Calculated properties

Al₄IrCoTi₄ (P1̄) by PBEsol (remark: doubtful: it relaxed to a cell whose proportions differ from the given one's by over 8%) => energy relative to the composition-weighted average of Ti₂CoAl₂ and Ti₂IrAl₂ in their C2/m forms 1.388 meV atom⁻¹, polycrystalline Poisson's ratio ν (Hill average) 0.304, polycrystalline longitudinal sound velocity 5.972 km s⁻¹, polycrystalline transverse sound velocity 3.167 km s⁻¹, Debye temperature from elastic wave velocities 429.8 K